Q: What does DD-RSH-CAM give for a lead substitutional on bismuth in rhombohedral BiAlO$_3$?
A: The transition level above valence band (+1/-1) is 1.47 eV and the transition level below conduction band (+1/-1) is 3.22 eV.